Formula  Space group  Method  Remark  net magnetic moment μ [μB/atom]
intermetallic TaV6Ru5  Immm, #71  r2SCAN  -  0.17
Ba3Au4Sn2  C2/m  r2SCAN  -  0.04
CrPd9Sn2  P4/mmm  r2SCAN  -  0.00
ZnCr2Te4 (zinc chromium telluride)  Fd-3m, #227  r2SCAN+rVV10  -  0.86
NiSbBO5  C2/c, #15  r2SCAN+U  -  0.00
Ti3Cr2Ge3 (titanium chromium germanide)  P63/mcm, #193  PBEsol  -  0.00
CeZrPd2Sb2 (cerium zirconium palladium antimonide)  P-3m1, #164  r2SCAN  not the ground state  0.21
C16H28N10NiO10  P-1, #2  r2SCAN+rVV10  -  0.03
AlRhZrO5 (aluminum rhodium zirconium oxide)  Pbca, #61  r2SCAN  -  0.00
Rb2KEuF6 (rubidium potassium europium fluoride)  P21/c, #14  r2SCAN  -  0.60
La2MnIr4Ga3  P-4m2  r2SCAN  -  0.00
VTe2  P63mc  LDA  -  0.00
intermetallic Hf2CoNi  Amm2, #38  r2SCAN  -  0.00
Ga16CdSr7Te16Se16  P2, #3  HSEsol  -  0.00
KReBr6 (potassium rhenium bromide)  C2/c, #15  r2SCAN+rVV10  -  0.25
YCoMnO5 (yttrium cobalt manganese oxide)  P4/mmm, #123  r2SCAN+U  -  0.38